| Crystal | Symmetry | Functional | Result |
|---|---|---|---|
| Zr5Au3 | P4/mmm | MACE-MPA-0 (machine-learned potential) | unit cell volume 166.9 Å³; number of atoms in the cell 8 |
| IrPd5 | P-6m2 | r²SCAN | unit cell volume (Z = 1) 88.99 Å³; volume per atom 14.83 Å³ |
| Mg2GeO4 | Imma | r²SCAN | unit cell volume (56 atoms) 573.7 Å³ |
| Cu₂S₃ | P1̄, No. 2 | GGA-PBE | unit cell volume (Z = 2) 190.1 Å³ |